Calculated properties

We ran DFT-r2SCAN on double perovskite Sr2YbRuO6 and found that its O 2p orbital occupancy per atom is 5.0 and its O 2p-band center vs. VBM (occupied states) is -2.60 eV.
When ordered SrS0.25Se0.75 in P4/mmm is calculated with SevenNet-0 (machine-learned potential) (remark: without LO-TO splitting), the highest phonon wavenumber at q = 0 (without LO–TO splitting) is 211 cm⁻¹.